Simulation summary

1. Ca2InSbP [P21/m]: r2SCAN+rVV10 free-carrier plasma frequency 4.08 eV, rms electron group velocity at E$_F$ 10.4 ×10⁵ m/s, resistivity–mean free path product (ρλ) 32.2 ×10⁻¹⁶ Ω m², lowest plasma frequency ω$_p$ 0.74 eV, maximum Drude plasma frequency 5.14 eV, resistivity–mean free path product along the best axis 20.4 ×10⁻¹⁶ Ω m²
2. Fe6Ga2GeAsTe6 [P3m1]: r²SCAN volume per atom 23.1 Å^3/atom